| Formula | Space group | Method | Remark | Result |
|---|---|---|---|---|
| selenium | #51 | PBE | - | volume of the unit cell (4 atoms) 96.97 Å³; volume per atom 24.24 Å³ |
| Pd21Mn11 | #123 | r2SCAN | - | unit cell volume (Z = 1) 474.9 Å³ |
| Sc2InBN4 | #8 | PBEsol | - | unit cell volume 197.3 Å³; number of atoms in the cell 16; volume per atom 12.33 Å³ |
| Zr3Ta2HfN6 | #187 | PET-OMat-S (machine-learned potential) | - | unit-cell volume 138.1 Å³; number of atoms in the cell 12; volume per atom 11.51 Å³ |
| GaIn5AsPSb4 | #8 | r²SCAN+D3(BJ) | - | conventional cell volume 739.0 Å³; number of formula units Z 2 |
| TaSi4C5 | #156 | PBEsol | - | cell volume V (10 atoms) 110.9 Å³; volume per atom 11.09 Å³ |
| MgBaOS | #160 | PBEsol | - | unit-cell volume (hexagonal axes) 235.4 Å³; number of atoms in the cell 12 |
| Pt3Ba3Li3Cs | #129 | r²SCAN+rVV10 | - | cell volume 609.4 Å³; number of atoms in the cell 20 |
| InAgMgSe3 | #8 | r2SCAN | - | unit cell volume (12 atoms) 329.4 Å³; volume per atom 27.45 Å³ |
| BaAgAmS3 | C2/m | r²SCAN+rVV10 | - | unit-cell volume 598.1 Å³; number of atoms in the cell 24 |
| In2SrSi2 | #139 | PET-OMat-S (machine-learned potential) | - | unit cell volume (Z = 2) 250.9 Å³ |
| full-Heusler AuBa2Sb | - | r²SCAN+D4 | - | volume of the unit cell 557.6 Å³; number of formula units Z 4 |
| dipotassium tungstate | #12 | PET-OMAD-S (machine-learned potential) | - | volume of the unit cell (Z = 4) 509.2 Å³ |
| ZnAg2GeTe4 | #121 | rev-vdW-DF2 | - | unit-cell volume 508.0 Å³; number of formula units Z 2 |
| CuNi2S6 | #12 | HSE06+D3(BJ) | - | cell volume 283.0 Å³; number of atoms in the cell 18 |
| V3Ge2Si4 | #139 | r2SCAN | - | unit cell volume (18 atoms) 237.2 Å³ |
| L12 Ni3Sn | Pm-3m | PET-OMat-S (machine-learned potential) | - | cell volume V (Z = 1) 51.61 Å³; volume per atom 12.90 Å³ |
| TiMn2Ga | Fm-3m | PBEsol | doubtful | volume of the conventional unit cell (16 atoms) 201.0 Å³; volume per atom 12.56 Å³ |
| Zn2HgMg2O5 | #160 | r2SCAN | - | cell volume (hexagonal axes) 382.5 Å³; number of formula units Z 3 |
| TaNd3O7 | #63 | HSE06 | - | unit cell volume 631.0 Å³; number of atoms in the cell 44; volume per atom 14.34 Å³ |
| FeCuF6 | #13 | PBE | - | unit cell volume 215.5 Å³; number of formula units Z 2; volume per atom 13.47 Å³ |
| Cu2Ag2O3 | #141 | MACE-MPA-0 (machine-learned potential) | - | unit-cell volume (Z = 4) 384.3 Å³; volume per atom 13.73 Å³ |
| CoPdPt7 | Fmm2 | PET-OMat-S (machine-learned potential) | - | volume of the conventional unit cell (36 atoms) 545.1 Å³; volume per atom 15.14 Å³ |
| Ni3GaC | R-3m | PET-OMat-S (machine-learned potential) | - | cell volume V (hexagonal axes, Z = 3) 161.1 Å³ |